* Rh(111)/ZrO₂(−111) (baddeleyite structure) interface: r2SCAN+rVV10 with HSE06 band edges barrier height ΦBn 2.02 eV
* Cu(110)/single-layer MoTe₂ contact: r2SCAN+rVV10 with HSE06 band edges (remark: this method failed a lab check: a barrier's change between two contacts, against spectra) barrier height ΦBn 0.492 eV, barrier height ΦBp 0.884 eV
* amorphous Hf0.8Al0.2O1.9 on Si3Ge: r2SCAN with hybrid band edges (remark: a learned potential made the glass; this method failed its lab check) conduction band offset Ec(Hf₀.₈Al₀.₂O₁.₉) − Ec(Si₃Ge) 1.538 eV, valence band offset Ev(Si₃Ge) − Ev(Hf₀.₈Al₀.₂O₁.₉) 3.936 eV
* CuAu(101) on LiYF4(112) (scheelite structure): r2SCAN+rVV10 with HSE06 band edges barrier height ΦBn 4.36 eV
* NiSi2 on 6H-SiC(0001): r2SCAN with HSE06 band edges (remark: this method failed its lab check) barrier height ΦBn 0.84 eV, barrier height ΦBp 2.06 eV; vs measured: NiSi2 on SiC (6H): Schottky barrier for electrons 0.4 eV (300 K, n-type, I-V)
* Cu₃Au(111)/Sr-terminated SrZrO₃(101) (orthorhombic perovskite structure) interface: r2SCAN+rVV10 with HSE06 band edges barrier height ΦBn 1.98 eV
* P₀.₉B₀.₁O₂.₄ on top of Ge: r2SCAN with hybrid band edges (remark: a learned potential made the glass; this method failed its lab check) conduction band offset Ec(P₀.₉B₀.₁O₂.₄) − Ec(Ge) 4.708 eV, valence band offset Ev(Ge) − Ev(P₀.₉B₀.₁O₂.₄) 4.30 eV
* TiC(100) (Fm-3m) contact on In₂O₃(100) (Ia-3): r2SCAN+rVV10 with HSE06 band edges (remark: this method failed a lab check: a barrier's change between two metals on one substrate) barrier height ΦBn -0.08 eV, barrier height ΦBp 2.69 eV
* Ag(111)/CaF₂(111) (fluorite structure) interface: r2SCAN+rVV10 with HSE06 band edges barrier height ΦBn 3.81 eV
* CdS(000-1) with an YGa₂ overlayer: r2SCAN with HSE06 band edges (remark: this method failed its lab check) barrier height ΦBn -0.24 eV, barrier height ΦBp 2.40 eV
* In(110) (I4/mmm) contact on MgCO₃(10-14) (R-3c): r2SCAN+rVV10 with HSE06 band edges (remark: this method failed a lab check: a barrier's change between two metals on one substrate) barrier height ΦBn 2.46 eV, barrier height ΦBp 4.69 eV
* Ge(111) with a Pt₅Ga₃ overlayer: r2SCAN with HSE06 band edges (remark: this method failed its lab check) barrier height ΦBn 0.59 eV, barrier height ΦBp 0.07 eV
* Cd₂SeTe(001) with a ZrIr₂ overlayer: r2SCAN with HSE06 band edges (remark: this method failed its lab check) barrier height ΦBn 0.03 eV, barrier height ΦBp 1.07 eV
* V3Si on GaN(10-10): r2SCAN with HSE06 band edges (remark: this method failed its lab check) barrier height ΦBn 0.62 eV, barrier height ΦBp 2.53 eV
* Cu(001)/HfO₂(101) (tetragonal zirconia structure) interface: r2SCAN+rVV10 with HSE06 band edges barrier height ΦBn 2.19 eV
* In segregated on the Si site at the C49-TiSi₂(021)/Si(110) contact interface, 1.19×10¹⁴/cm²: HSE06 (remark: a lone dopant may differ; an idealized interface; the same calculation in r2SCAN failed its lab check) n-type Schottky barrier ΦBn 0.44 eV, Schottky barrier height for holes 0.71 eV